Simulation summary

DFT (LDA) predicts that hcp elemental sodium (Na) has an α$_{⊥c}$(300 K) of 42.31 10⁻⁶/K, an α$_c$ at 300 K of 69.25 10⁻⁶/K and an entropy at 298.15 K of 47.20 J/(mol K). In the lab, Na (Im-3m) shows a linear thermal expansion coefficient of 70 10⁻⁶/K (at STP) and a standard entropy of 51.21 J/(mol K) (298 K). In the lab, Na (bcc, Im-3m) shows a linear thermal expansion coefficient of 70.2 10⁻⁶/K (293 K).